[HSEsol] chalcopyrite ZnGeP2 (I-42d): cell volume (16 atoms) = 313.4 Å³
[DFT-r2SCAN] K2NiF4-type calcium orthogermanate (I4/mmm, tetragonal): volume of the conventional unit cell (Z = 2) = 164.0 Å³
[DFT-r2SCAN] Au3Cd5 (I4/mcm, tetragonal): unit cell volume = 633.0 Å³, number of atoms in the cell = 32
[HISS] TiAu4 (I4/m): unit cell volume = 167.9 Å³, number of atoms in the cell = 10, volume per atom = 16.79 Å³
[PBE+U] Fe7O12Pb (C2/m, monoclinic): unit cell volume (Z = 2) = 436.4 Å³
[PBE+U] HgPbS2 (P3m1, trigonal): unit cell volume (Z = 1) = 125.5 Å³
[DFT-r2SCAN] Ca2Cu5Ga5 (Pmmm, orthorhombic): conventional cell volume = 195.7 Å³, number of formula units Z = 1
[MEAM (force field)] fct FePt (remark: not the ground state): unit cell volume (2 atoms) = 26.67 Å³
[SevenNet-l3i5 (machine-learned potential)] NbW4 (I4/m, tetragonal): conventional cell volume = 164.3 Å³, number of formula units Z = 2, volume per atom = 16.43 Å³
[rev-vdW-DF2] Al3As3N4Sb2 (P3m1, trigonal): cell volume V (Z = 1) = 195.5 Å³
[MACE-MPA-0 (machine-learned potential)] manganese disulfide (Pa-3, cubic): volume of the conventional unit cell = 164.2 Å³, number of atoms in the cell = 12, volume per atom = 13.68 Å³
[DFT-r2SCAN] Ga2Pd (Fm-3m, cubic): unit cell volume (Z = 4) = 207.5 Å³
[HISS] FeV4W3 (Im-3m, cubic): cell volume V (Z = 2) = 218.6 Å³
[DFT-PBEsol] CuMo3 (Immm, orthorhombic): unit cell volume (8 atoms) = 116.3 Å³
[DFT-PBEsol] Zr2MnZn (P4/mmm): volume of the unit cell (Z = 1) = 66.41 Å³, volume per atom = 16.60 Å³
[PET-MAD-S 1.6+D3(BJ) (machine-learned potential)] vanadium pentafluoride (P4/n, tetragonal): unit cell volume (Z = 2) = 160.6 Å³
[DFT-PBEsol] CHf3N3Nb (I4mm, tetragonal): cell volume (Z = 2) = 182.4 Å³
[r2SCAN+rVV10] BiPbPo2Th2 (P-4m2, tetragonal): conventional cell volume = 192.9 Å³, number of formula units Z = 1, volume per atom = 32.15 Å³
[MACE-MPA-0 (machine-learned potential)] AsLiMgPt (F-43m, cubic): conventional cell volume = 251.5 Å³, number of atoms in the cell = 16, volume per atom = 15.72 Å³
[DFT-r2SCAN] spinel magnesium cobaltite: unit-cell volume = 527.5 Å³, number of atoms in the cell = 56
[r2SCAN+U] F4FeLi (I-4, tetragonal): cell volume V = 290.2 Å³, number of atoms in the cell = 12
[DFT-PBEsol] AsSbSc3 (P4/nmm, tetragonal): volume of the unit cell = 212.8 Å³, number of atoms in the cell = 10
[DFT-r2SCAN] Ba2BeLi2O14Si5 (P21, monoclinic): cell volume V = 591.8 Å³, number of atoms in the cell = 48
[HSE06+D3] In8Mg8OS3Se16 (P-3m1, trigonal): volume of the conventional unit cell (36 atoms) = 837.0 Å³
[Tersoff (force field)] silicon carbide (Pnnm, orthorhombic): unit cell volume (Z = 4) = 83.52 Å³
[DFT-PBEsol] rock-salt gallium arsenide: conventional cell volume = 150.4 Å³, number of atoms in the cell = 8
[DFT-r2SCAN] pyrochlore Lu2Ge2O7 (Fd-3m): cell volume V (88 atoms) = 945.1 Å³
[DFT-r2SCAN] As2BaNi2O8 (R-3, rhombohedral): cell volume V (hexagonal axes, Z = 3) = 502.7 Å³, volume per atom = 12.89 Å³
[DFT-PBEsol] BaBiO6SbSr (R3, rhombohedral): unit cell volume (hexagonal axes) = 455.0 Å³, number of formula units Z = 3, volume per atom = 15.17 Å³
[DFT-r2SCAN] Al4AuGe2Sr (P4/mmm, tetragonal): cell volume V = 167.5 Å³, number of formula units Z = 1
[r2SCAN+rVV10] germanium disulfide (Pm, monoclinic): volume of the unit cell (Z = 21) = 1399 Å³
[DFT-r2SCAN] La3NPBi (P21/m): volume of the conventional unit cell = 376.0 Å³, number of atoms in the cell = 12